Calculated properties

formula; space group; theory; birefringence; refractive index
delafossite LuAgO2; R-3m; HSE06, of the electrons alone, at long wavelengths; 0.056; 2.076
Ag2GaBSe4; Pc; r2SCAN, of the electrons alone, at long wavelengths; 0.083; 2.804
rubidium strontium chloride RbSrCl3; Pnma; r2SCAN, of the electrons alone; 0.007; 1.568
LaBiO2Te; P4/nmm; r2SCAN, of the electrons alone, at long wavelengths; 0.491; 3.057
Mg3H4F2; C2/m; HSE06, of the electrons alone, at long wavelengths; 0.170; 1.469
lanthanum lutetium nitride LaLuN2; R-3m; r2SCAN, of the electrons alone, at long wavelengths; 0.137; 3.552
rubidium gallium aluminum telluride RbGaAl2Te5; Cm; r2SCAN, of the electrons alone; 0.147; 2.552
BiBr2F; Cmcm; r2SCAN, of the electrons alone; 1.168; 2.426
KTaSiS5; P1; r2SCAN, of the electrons alone, at long wavelengths; 0.640; 2.444
hexagonal bromide of Millon's base; -; r2SCAN, of the electrons alone; 0.014; 2.195
Na2TiO3; Imm2; HSE06, of the electrons alone, at long wavelengths; 0.253; 1.772
lead zinc telluride PbZnTe2; P3m1; r2SCAN, of the electrons alone, at long wavelengths; 0.087; 3.346
cesium lead tribromide; P63/mmc; r2SCAN, of the electrons alone; 0.106; 1.888
Hg2GeTe4; I-4; r2SCAN, of the electrons alone, at long wavelengths; 0.078; 3.640
Ti(SeO3)2; P-3; r2SCAN, of the electrons alone, at long wavelengths; 0.344; 2.119
Bi2O2(C4O4); C2/m; r2SCAN, of the electrons alone, at long wavelengths; 0.483; 2.260
sodium trifluoroberyllate; Cc; r2SCAN, of the electrons alone, at long wavelengths; 0.007; 1.324
potassium barium phosphide KBaP; P-62m; r2SCAN, of the electrons alone, at long wavelengths; 0.046; 2.641
calcium phosphide Ca5P8; C2/m; r2SCAN, of the electrons alone, at long wavelengths; 0.079; 2.902
Sb2TeS2; P21/c; r2SCAN, of the electrons alone, at long wavelengths; 0.838; 3.308
TaO2(ClO2); Pm; r2SCAN, of the electrons alone, at long wavelengths; 0.543; 2.028
Rb2PtSe2; Immm; r2SCAN, of the electrons alone; 0.883; 2.328
SiNCl; Pmmn; r2SCAN, of the electrons alone; 0.017; 1.805
Li3Br3(ClO2)2; P2; r2SCAN, of the electrons alone; 0.638; 1.774
RbAgSb2Te4; R-3m; r2SCAN, of the electrons alone; 1.723; 4.280
TlC2N3; Imm2; r2SCAN, of the electrons alone, at long wavelengths; 0.552; 1.888
Pb3Po2Se; P-3m1; r2SCAN, of the electrons alone, at long wavelengths; 0.140; 5.273
SbAsO3; Cc; r2SCAN, of the electrons alone; 0.148; 2.018
PbBi2Po2Te2; R-3m; r2SCAN, of the electrons alone, at long wavelengths; 0.507; 5.684
nickel diarsenide; C2/c; r2SCAN, of the electrons alone, at long wavelengths; 0.439; 4.987
Na2CuSbCl6; R3; r2SCAN, of the electrons alone, at long wavelengths; 0.111; 1.876
TlSr2AsTe4; Cm; r2SCAN, of the electrons alone, at long wavelengths; 0.303; 3.276